Calculated properties

[r2SCAN] BaCa2Mg (I4/mmm, #139): V/N = 42.5 A^3/atom
[r2SCAN] LaPt2Sb2 (P4/nmm, #129): V/N = 23.0 A^3/atom